Computed values

Compound & Space group & System & expt. & Theory & Remark & Result \\
\hline
bismuth oxysulphide & Pnnm, orthorhombic & - & - & HSE06 & - & theoretical energy band gap 1.53 eV \\
HfNiIrGa & F$\bar{4}$3m, cubic & - & - & r2SCAN & - & solar absorptance of an opaque sample 49 %; T$_{lum}$ (film thickness 10 nm) 33 %; avg. Im ε$_{inter}$ for λ from 800 to 2500 nm 54 \\
GaSe$_{2}$ & P$\bar{1}$, triclinic & electrons in the conduction band & - & HSE06 + spin-orbit coupling & - & thermopower at 900 K for a doping level of 1e+18 cm⁻³ -570 uV/K; thermopower at 900 K for a doping level of 1e+19 cm⁻³ -375 uV/K; thermopower at 900 K for a doping level of 1e+20 cm⁻³ -202 uV/K; thermopower at 900 K for a doping level of 1e+21 cm⁻³ -80 uV/K \\
Ti$_{3}$VCo$_{2}$ & P4/mmm, tetragonal & - & - & r2SCAN & - & interband ε$_{2}$ at 3 eV 26; interband ε$_{2}$ at 5 eV 8.2 \\
Bi4Si3O12 & I-43d & - & static permittivity 13.3 (ceramic, sintered at 900 °C, loss given at 15 GHz) & r2SCAN0 & - & static dielectric constant ε$_{0}$ 14.1 \\
ReTe$_{2}$Cl$_{12}$ & P$\bar{1}$, triclinic & - & - & r2SCAN+rVV10 & - & longest Re–X distance (X = first-shell neighbor) 2.361 Å \\
NiCu$_{5}$Au$_{4}$ & P4/mmm, tetragonal & - & - & r2SCAN & - & enthalpy of formation -0.01 eV per atom \\
HfCrSn$_{2}$ & P4/nmm, tetragonal & - & - & r2SCAN & - & largest atomic magnetic moment 3.48 μ_B; magnetization 0.00 T; absolute DOS spin polarization at E$_{F}$ 0.00 %; energy gain of the FM state over the most stable alternative spin configuration -293 meV per magnetic atom \\
InAg$_{8}$Te$_{6}$ & P1, triclinic & distant pair & - & HISS & doubtful: it includes the strain energy of another functional's geometry & pair interaction energy E$_{int}$ (negative values indicate attraction) 0.431 eV \\
(0001) Ca$_{2}$(O$_{2}$)F$_{2}$ surface & P$\bar{3}$m1, trigonal & - & - & r2SCAN+rVV10 & the crystal distorts in a learned potential & surface semi-local DFT ionization potential (IP) 5.94 eV; surface χ (semilocal DFT) 1.99 eV \\
I4$_{1}$md NbAs (001) grown on I4/mcm CuAl$_{2}$ (110) & - & - & - & r2SCAN+rVV10 & - & minimum interfacial distance 2.59 Å \\
TlCeO(PO4) & C2/c & - & - & r2SCAN & - & theoretical energy band gap 1.71 eV \\
LaBi$_{3}$S$_{6}$ & P2$_{1}$/m, monoclinic & - & - & r2SCAN+rVV10 & - & stiffness matrix element C$_{46}$ 3.0 GPa \\
Zn$_{0.66}$Ga$_{0.34}$O$_{x}$ glass & - & - & - & r2SCAN+rVV10 & a learned potential made the glass & Cahill minimum lattice thermal conductivity at 300 K 0.94 W/(m·K); high-temperature limit of the Cahill-Pohl minimum thermal conductivity 1.1 W/(m·K); longitudinal acoustic velocity 5.01 km s⁻¹; transverse sound velocity 2.54 km s⁻¹ \\
Tl$_{2}$CmP$_{2}$S$_{7}$ & C2/m, monoclinic & - & - & r2SCAN+rVV10 & - & number of electrons in occupied 6s states per Tl atom 1.9; occupied Tl 6s band centre relative to the VBM -3.77 eV; number of electrons in occupied 6p states per Tl atom 0.8; occupation number n_6d per Cm atom 1.8; occupation number n_5f per Cm atom 7.1; mean energy of filled Cm 5f states referenced to the top of the valence band -2.47 eV \\
Ag2TeF6 & P42/mnm & electrons & - & HSE06 + spin-orbit coupling & - & max. power factor/τ (T = 300 K) 20 ×10¹⁰ W/(m K² s); max. power factor/τ (T = 600 K) 31 ×10¹⁰ W/(m K² s); max. power factor/τ (T = 900 K) 33 ×10¹⁰ W/(m K² s) \\